Calculated properties

Crystal & System & Theory & Remark & Only stable charge state [e] \\
\hline
wurtzite GaN & calcium atom occupying a gallium lattice site complexed with a beryllium interstitial defect (Ca_Ga–Beᵢ) & HSE06 & shallow levels aren't counted & 1 \\